Computed values

Q: What does derived from HSE06, and from the study of self-trapping (r²SCAN, with the carrier's self-interaction removed), with any spin-orbit correction give for Lu2BiSc(BO3)4 (space group P1)?
A: The calculated bandgap with any SOC correction, minus the depth of the electron polaron level is 1.44 eV.

Q: What does derived from HSE06, and from the study of self-trapping (r²SCAN, with the carrier's self-interaction removed), with any spin-orbit correction give for monoclinic TiZr3Ge4O12 (space group #6)?
A: The calculated bandgap with any SOC correction, minus the depth of the electron polaron level is 2.29 eV.